Formula & Space group & Theory & Mean static permittivity & Mean polar phonon [meV] & Mean phonon [meV] \\
\hline
CuGaTeSe & Cc & r²SCAN & 12.8 & 28 & 18 \\
half-Heusler TiRhBi & - & r²SCAN & 28.9 & 31 & 20 \\